Calculated properties

[HSE06 with spin–orbit coupling] ZnAlON in Pmc21, electrons: thermoelectric power at 600 K and a carrier density of 1e+18 cm⁻³ = -429 μV/K, thermoelectric power at 600 K and a carrier density of 1e+19 cm⁻³ = -237 μV/K, thermoelectric power at 600 K and a carrier density of 1e+20 cm⁻³ = -84 μV/K
[r2SCAN+rVV10] GdCeH2Br4 in P-6m2: electron band mass = 41.00 m₀
[DFT-PBEsol] Co4La2GeSb3 in P-4m2: E_form = -0.58 eV atom⁻¹
[r2SCAN shifted to the HSE06 gap] Cr3Na3SiS8 in R-3m: zero-frequency electronic refractive index = 2.55, ion-clamped dielectric constant = 6.51, real part of the complex refractive index at 589 nm = 2.81, long-wavelength refractive-index anisotropy = 0.318, refractive-index anisotropy at 589 nm = 0.472, absorption threshold for vertical transitions at α = 1 μm⁻¹ = 2.70 eV
[r2SCAN+U+rVV10] Cu2FeBr6 (copper iron bromide) in C2/c: bare plasma frequency ωpl = 0.53 eV, vF,rms = 1.10 ×10⁵ m/s, bulk resistivity × electron mean free path = 215 ×10⁻¹⁶ Ω m², lowest plasma frequency ωp = 0.23 eV, maximum plasma frequency = 0.86 eV, resistivity scaling figure of merit ρλ for the best axis = 89.1 ×10⁻¹⁶ Ω m²
[hybrid DFT (HSE06)] MgGeSb2 in I-42d, Li on Mg's site: acceptor level (0/-) above Ev = 0.02 eV, acceptor level (0/-) below Ec = 0.98 eV
[DFT (r2SCAN)] V2AgO6H in C2/c: m*_DOS (electrons) = 6.4 m₀, effective density of states at the conduction band edge at room temperature = 4e+20 cm⁻³, energy offset of the second conduction band from the first = 0.00 eV, hole mass = 4.9 m₀, DOS effective mass m*_DOS (holes) = 5.5 m₀, effective density of states for holes at room temperature = 3.2e+20 cm⁻³
[r2SCAN+rVV10] NaInI4 in P21/c: stiffness matrix element C46 = 0.0 GPa